{"formula": "ZrPd3", "sg": "I4/mmm", "case": "on the lattice of TaPd3", "xc": "GGA-PBEsol", "basal-plane resistivity due to electron-phonon scattering at room temperature [μΩ cm]": 9.512, "e-ph resistivity at room temperature (I ∥ c) [μΩ cm]": 9.462, "electron-phonon mass enhancement parameter λ": 0.163, "conduction-electron mean free path at room temperature [nm]": 18.19}
{"formula": "MoRhPd2", "sg": "P4mm", "xc": "r²SCAN", "modulus of elasticity in shear [GPa]": 96.1, "Young's modulus of elasticity [GPa]": 252, "Poisson ratio": 0.31, "calculated density [g/cm³]": 11.6, "bulk modulus −V(∂P/∂V) [GPa]": 219, "elastic anisotropy index Aᵁ": 0.62}
{"formula": "Bi2CdMgLi2", "sg": "P-4m2", "xc": "MACE-MPA-0+D3(BJ) (machine-learned potential)", "heat of formation [eV/atom]": -0.30}
{"formula": "TcSr2NaO6", "sg": "P21/c", "xc": "DD-r2SCANH with spin-orbit coupling", "calculated band gap [eV]": 3.30}
{"formula": "GaZnHf", "sg": "P-6m2", "xc": "GGA-PBEsol", "magnetic moment per atom [μB/atom]": 0.00}
{"formula": "Pb5Se4Te", "sg": "P63/mmc", "xc": "r²SCAN", "remark": "doubtful: it includes the strain energy of another functional's geometry", "energy per atom referenced to the P3m1 atomic arrangement [meV atom⁻¹]": -0.765}
{"formula": "CsHSe", "sg": "P21/m", "xc": "GGA-PBEsol", "hole conductivity effective mass (directional harmonic mean) [m0]": 0.852}
{"formula": "Ta2Ca3N4", "sg": "P-3m1", "xc": "r²SCAN", "median-to-maximum ratio of the plasma frequencies along the three principal axes": 1, "solar absorptance of a flat surface [%]": 48, "visible light transmittance of a film 10 nm thick [%]": 47, "−ε1/ε2 at 633 nm": 0.00, "633 nm reflectivity [%]": 44, "polarization contrast in reflectance at 633 nm [points]": 3}
{"formula": "hexagonal WSi2", "case": "holes", "xc": "HSE06 + spin-orbit coupling", "largest ratio of power factor to scattering time at room temperature with a thermopower of at least 100 μV/K in magnitude [×10¹⁰ W/(m K² s)]": 8.7, "largest ratio of power factor to scattering time at 600 K with a thermopower of at least 100 μV/K in magnitude [×10¹⁰ W/(m K² s)]": 31}
{"formula": "Ca2Pt2GaSn3", "sg": "Cm", "xc": "r²SCAN", "calculated Eg^SOC [eV]": 0.00}
{"formula": "C8H10F3N3O4", "sg": "P1", "xc": "HSE", "calculated band gap [eV]": 5.70}
{"formula": "wurtzite ZnTe", "sg": "P63mc", "case": "(11-20) surface, ending in ZnTe over ZnTe", "xc": "r2SCAN+rVV10", "direction-averaged surface stress (tensile positive) [N/m]": 0.3}
{"formula": "UAg3I2Cl6", "sg": "C2/m", "xc": "r2SCAN+U shifted to the HSE06 gap", "long-wavelength refractive index": 2.07, "electronic part of the relative permittivity (εel)": 4.30, "n(589 nm)": 2.56, "zero-frequency electronic birefringence Δn(0)": 0.176, "double refraction for 589 nm light": 0.499, "direct absorption edge (α = 1 μm⁻¹) [eV]": 2.00}
{"formula": "CuAu-I ordered GaInAs2", "sg": "P-4m2", "case": "beryllium-vacancy pair (Be_Ga–Va_As), ordered arrangement of the alloy atoms", "xc": "HSE", "metastable double donor level (+2/+1) above Ev [eV]": 0.35, "metastable double donor level (+2/+1) below Ec [eV]": 0.28}
{"formula": "AgGa5Bi", "sg": "P4/mmm", "xc": "r²SCAN", "reflectance (λ = 450 nm) [%]": 83, "reflectance (λ = 550 nm) [%]": 83, "reflectance (λ = 633 nm) [%]": 84, "reflectance (λ = 650 nm) [%]": 84}
{"formula": "Ba4PI4Br", "sg": "C2/m", "case": "+0.8% biaxial strain in the (100) plane", "xc": "r²SCAN", "lattice constant a [Å]": 21.45, "b [Å]": 4.882, "c-axis length [Å]": 9.348, "calculated density [g/cm³]": 4.112, "average nearest-neighbor distance [Å]": 3.358, "shortest I–neighbor distance in the first coordination shell [Å]": 3.414}
{"formula": "InScSeS", "sg": "R3m", "xc": "r²SCAN", "second-order elastic constant C11 [GPa]": 78.9, "second-order elastic constant C12 [GPa]": 20.4, "second-order elastic constant C13 [GPa]": 9.6, "second-order elastic constant C33 [GPa]": 50.5, "second-order elastic constant C44 [GPa]": 11.6, "second-order elastic constant C14 [GPa]": -1.0}
{"formula": "Y2AgCuO4", "sg": "P-6m2", "case": "(10-10) surface, ending in AgO2 over 2 Y, from the bulk band edges", "xc": "r²SCAN", "VBM depth below vacuum [eV]": 4.91}
{"formula": "AlInCaS4", "sg": "Cmcm", "xc": "r²SCAN", "energy above the hull (EAH) [meV atom⁻¹]": 35, "atomization energy per atom [eV/atom]": 4.25, "calculated density [g/cm³]": 3.04}
{"formula": "ZnSc8", "sg": "I4/mmm", "xc": "r²SCAN", "average Bader volume per Sc atom [Å³]": 21.2, "average Bader volume per Zn atom [Å³]": 33.9}
{"formula": "Ag7Ir", "sg": "Fm-3m", "case": "P = 6 GPa", "xc": "HLE17", "density of states within about 0.2 eV of the Fermi energy [states/eV per atom]": 0.290}
{"formula": "P-3m1 tantalum hemicarbide (01-11)/C2/c praseodymium niobate (010) stack", "xc": "r2SCAN+rVV10", "remark": "this method failed a lab check: work of separation", "interfacial work of separation [J m⁻²]": 1.55}
{"formula": "bytízite (Cu3SbSe3)", "case": "fluorine on the selenium site (F_Se), crystallographic site 8d, x/a = 0.16, y/b = 0.06, z/c = 0.84", "xc": "r2SCAN with HSE06 band edges", "transition level (+1/−1) above Ev [eV]": 0.70, "transition level (+1/−1) below Ec [eV]": 0.61}
{"formula": "Bi2Ag3K2Cs", "sg": "R-3m", "xc": "r2SCAN+rVV10 shifted to the HSE06 gap", "calculated blueshift of the absorption onset from the bandgap [eV]": 0.09, "direct absorption edge (α = 10 μm⁻¹) [eV]": 2.00, "direct contribution to the absorption coefficient at 589 nm [per μm]": 21, "η_max of an ideal 0.5 μm thick solar cell (direct transitions only) [%]": 29.2}